First-principles data

When CoIr in P2/m, no. 10 is calculated with r2SCAN, the unscreened plasma frequency is 3.57 eV, the square root of the mean-square Fermi velocity is 2.44 ×10⁵ m/s, the bulk resistivity × electron mean free path is 10.5 ×10⁻¹⁶ Ω m², the smallest intraband plasma frequency is 2.25 eV, the Drude plasma energy (maximum over directions) is 5.25 eV and the product of resistivity and electron mean free path along the most favourable axis is 5.32 ×10⁻¹⁶ Ω m². When Ca2CuNiN2 in Pmmm is calculated with r2SCAN, the unscreened plasma frequency is 3.25 eV, the square root of the mean-square Fermi velocity is 5.18 ×10⁵ m/s, the bulk resistivity × electron mean free path is 24.1 ×10⁻¹⁶ Ω m², the smallest intraband plasma frequency is 0.52 eV, the Drude plasma energy (maximum over directions) is 5.52 eV and the product of resistivity and electron mean free path along the most favourable axis is 8.34 ×10⁻¹⁶ Ω m². We ran r2SCAN on Sn3Sr2Zn5 in P4mm, no. 99 and found that its unscreened plasma frequency is 4.15 eV, its square root of the mean-square Fermi velocity is 7.72 ×10⁵ m/s, its bulk resistivity × electron mean free path is 23.5 ×10⁻¹⁶ Ω m², its smallest intraband plasma frequency is 2.36 eV, its Drude plasma energy (maximum over directions) is 4.81 eV and its product of resistivity and electron mean free path along the most favourable axis is 18.0 ×10⁻¹⁶ Ω m². We ran r2SCAN on BiCu2Pd5 in I4/mmm, no. 139 and found that its unscreened plasma frequency is 4.19 eV, its square root of the mean-square Fermi velocity is 4.31 ×10⁵ m/s, its bulk resistivity × electron mean free path is 13.1 ×10⁻¹⁶ Ω m², its smallest intraband plasma frequency is 4.05 eV, its Drude plasma energy (maximum over directions) is 4.47 eV and its product of resistivity and electron mean free path along the most favourable axis is 11.7 ×10⁻¹⁶ Ω m². We ran r2SCAN on Ga2MgPt9 in P4/mmm, no. 123 and found that its unscreened plasma frequency is 4.54 eV, its square root of the mean-square Fermi velocity is 4.08 ×10⁵ m/s, its bulk resistivity × electron mean free path is 10.6 ×10⁻¹⁶ Ω m², its smallest intraband plasma frequency is 4.08 eV, its Drude plasma energy (maximum over directions) is 4.75 eV and its product of resistivity and electron mean free path along the most favourable axis is 9.67 ×10⁻¹⁶ Ω m². When Sb3Sn in Pmm2, no. 25 is calculated with r2SCAN+rVV10, the unscreened plasma frequency is 6.62 eV, the square root of the mean-square Fermi velocity is 11.1 ×10⁵ m/s, the bulk resistivity × electron mean free path is 13.5 ×10⁻¹⁶ Ω m², the smallest intraband plasma frequency is 5.00 eV, the Drude plasma energy (maximum over directions) is 8.54 eV and the product of resistivity and electron mean free path along the most favourable axis is 9.39 ×10⁻¹⁶ Ω m². We ran r2SCAN on C3Nb2Ta in C2/m, no. 12 and found that its unscreened plasma frequency is 6.68 eV, its square root of the mean-square Fermi velocity is 7.82 ×10⁵ m/s, its bulk resistivity × electron mean free path is 8.90 ×10⁻¹⁶ Ω m², its smallest intraband plasma frequency is 6.37 eV, its Drude plasma energy (maximum over directions) is 6.90 eV and its product of resistivity and electron mean free path along the most favourable axis is 8.38 ×10⁻¹⁶ Ω m². We ran r2SCAN on Ir2MgW in P4/mmm, no. 123 and found that its unscreened plasma frequency is 6.78 eV, its square root of the mean-square Fermi velocity is 7.68 ×10⁵ m/s, its bulk resistivity × electron mean free path is 8.57 ×10⁻¹⁶ Ω m², its smallest intraband plasma frequency is 6.61 eV, its Drude plasma energy (maximum over directions) is 7.10 eV and its product of resistivity and electron mean free path along the most favourable axis is 8.10 ×10⁻¹⁶ Ω m².